Calculated properties

DFT (r²SCAN) predicts that rhombohedral Mn$_{3}$PdF$_{8}$ [R$\bar{3}$] (start: r²SCAN) has a r²SCAN bandgap before the G₀W₀ correction of 0.78 eV.